Simulation summary

sinoite (Si2ON2) by r²SCAN → C_V,m at 50 K 3.5 J/(mol K), C_V,m at 100 K 17.0 J/(mol K), C_V,m at 200 K 45.5 J/(mol K), C_V,m at 298 K 67.5 J/(mol K), C_V,m at 600 K 102.0 J/(mol K), C_V,m at 1000 K 115.5 J/(mol K)
CsGdP4O12 (P21/c, monoclinic) by r²SCAN → C_V,m at 50 K 59 J/(mol K), C_V,m at 100 K 130 J/(mol K), C_V,m at 200 K 227 J/(mol K), C_V,m at 298 K 288 J/(mol K), C_V,m at 600 K 383 J/(mol K), C_V,m at 1000 K 421 J/(mol K)
FrSbBrF3 (P-1, triclinic) by r²SCAN → C_V,m at 50 K 69.6 J/(mol K), C_V,m at 100 K 100.2 J/(mol K), C_V,m at 200 K 125.4 J/(mol K), C_V,m at 298 K 136.2 J/(mol K), C_V,m at 600 K 145.8 J/(mol K), C_V,m at 1000 K 148.2 J/(mol K)
NiAsSe (P213) by r²SCAN → C_V,m at 50 K 15.9 J/(mol K), C_V,m at 100 K 44.4 J/(mol K), C_V,m at 200 K 64.8 J/(mol K), C_V,m at 298 K 69.9 J/(mol K), C_V,m at 600 K 73.5 J/(mol K), C_V,m at 1000 K 74.4 J/(mol K)